Pb3Te2S (Immm, no. 71)
functional: r2SCAN+rVV10
mean electron mass: 0.19 electron masses

C16H16Ag2F6N2O6S4 (P-1, no. 2)
functional: r2SCAN+rVV10
mean electron mass: 4.10 electron masses

Li3LaY2Se6 (C2/m, no. 12)
functional: r2SCAN
mean electron mass: 0.51 electron masses

Cs2CuCl5 (I4mm, no. 107)
functional: r2SCAN+rVV10
mean electron mass: 7.70 electron masses